Calculated properties

Within DFT (r2SCAN), CoGeO3 in R-3 is found to have a formation energy of -1.55 eV per atom.